First-principles data

* HfIn₃Nb₂Ti₆ in Cmmm, #65: HSE12+SOC volume of the conventional unit cell (Z = 2) 446.4 Å³
* Cl₃Cs₄F in Pm3̄m, #221: DFT-PBEsol volume of the conventional unit cell 305.7 Å³, number of formula units Z 1
* K₂SSb₂SeTe₂ in P1, #1: PET-OMat-S (machine-learned potential) volume of the conventional unit cell 305.3 Å³, number of formula units Z 1
* CeLi₂N₂ in P3̄m1, #164: DFT-PBE volume of the conventional unit cell 60.90 Å³, number of atoms in the cell 5
* Cd₅HgSe₈Zn₂ in P3m1, #156: DFT-PBEsol volume of the conventional unit cell 428.0 Å³, number of formula units Z 1
* BGaN₂ in P6̄2m, #189: rev-vdW-DF2 volume of the conventional unit cell 138.0 Å³, number of atoms in the cell 12
* Rh₂Ta in Pnma, #62: DFT-PBEsol volume of the conventional unit cell 177.2 Å³, number of formula units Z 4
* Ir₇Lu₄Si₆ in Im3̄m, #229: DFT-r2SCAN volume of the conventional unit cell (Z = 2) 543.3 Å³